Computed values

[HSE06] tetragonal RuOF (P42/m): computed band gap = 1.78 eV